Q: What does GFN1-xTB (tight binding) give for trigonal C6 Ge1 Si5 in P3m1?
A: The cell volume V is 137.3 Å³ and the number of atoms in the cell is 12.

Task: estimate the r2SCAN meta-GGA result for tetragonal Bi2 Mn1 Pd9 in P4/mmm.
Answer: cell volume V 197.2 Å³ and number of formula units Z 1

Task: estimate the PBE+U result for orthorhombic Au1 Mn1 Na4 O5 in Cmcm.
Answer: unit cell volume 599.7 Å³ and number of formula units Z 4

Task: estimate the PET-MAD-S 1.6 (machine-learned potential) result for cubic B1 H4 In1 S1 in F-43m.
Answer: unit cell volume 277.6 Å³ and number of formula units Z 4

Q: What does GAM give for TaP2 in P-1?
A: The volume of the conventional unit cell is 88.88 Å³ and the number of formula units Z is 2.

Task: estimate the rev-vdW-DF2 result for monoclinic Pt1 S6 Se1 Te1 in Cm (remark: doubtful: it relaxed to a cell whose proportions differ from the given one's by over 8%).
Answer: conventional cell volume (18 atoms) 394.6 Å³ and volume per atom 21.92 Å³

Q: What does r2SCAN meta-GGA give for monoclinic K2 Li1 Np1 S4 in P2/m?
A: The unit-cell volume (8 atoms) is 197.6 Å³ and the volume per atom is 24.70 Å³.

Task: estimate the DFT (PBEsol) result for monoclinic Au1 Cs1 Se1 Te1 Zn1 in C2/m.
Answer: unit cell volume (20 atoms) 619.1 Å³

Q: What does SevenNet-0 (machine-learned potential) give for hexagonal Ga3 La3 Rh2 in P-62m?
A: The volume of the conventional unit cell is 191.4 Å³ and the number of formula units Z is 1.

Q: What does DFT (PBE) give for tetragonal Cd1 O1 in P42/mnm?
A: The unit cell volume (Z = 4) is 143.0 Å³ and the volume per atom is 17.88 Å³.

Task: estimate the r2SCAN meta-GGA result for Cs2MnI6 in Fm-3m.
Answer: unit cell volume 1532 Å³, number of atoms in the cell 36 and volume per atom 42.57 Å³

Q: What does r²SCAN+rVV10 give for triclinic C12H22CoO6 in P-1?
A: The unit-cell volume (41 atoms) is 347.7 Å³.

Q: What does MACE-MPA-0 (machine-learned potential) give for LiCrCoIO6 in R3 (remark: doubtful: it relaxed to a cell whose proportions differ from the given one's by over 8%)?
A: The volume of the unit cell (hexagonal axes, Z = 3) is 347.7 Å³.

Q: What does DFT (PBEsol) give for cubic Co5 Ni1 Se8 in F-43m?
A: The cell volume is 913.3 Å³, the number of atoms in the cell is 56 and the volume per atom is 16.31 Å³.

Task: estimate the HISS result for tetragonal In1 Sn1 in P4/mmm.
Answer: volume of the unit cell (2 atoms) 53.76 Å³ and volume per atom 26.88 Å³

Q: What does PET-OMAD-S (machine-learned potential) give for Pb2ZnHgTe4 in P2/m?
A: The unit cell volume is 230.6 Å³ and the number of formula units Z is 1.